Computed values

rVV10 predicts that monoclinic SiH3F (P21/c) has a volume of the unit cell (Z = 4) of 249.5 Å³ and a volume per atom of 12.48 Å³.
SevenNet-l3i5+D3(BJ) (machine-learned potential) predicts that monoclinic Sb2Se5 (C2/m) has a volume of the unit cell (Z = 2) of 417.5 Å³ and a volume per atom of 29.82 Å³.